Calculated properties

the study of adsorption in HSE06 (starting from r2SCAN's structures) gives the (011) surface plane of ordered Sn₀.₂₅Ge₀.₇₅O₂ (space group Immm, No. 71) an adsorption energy of H by HSE06 of 0.12 eV.
r²SCAN predicts that TlTa3O9 (space group P21/m) has a volume of 12.7 Å³ per atom.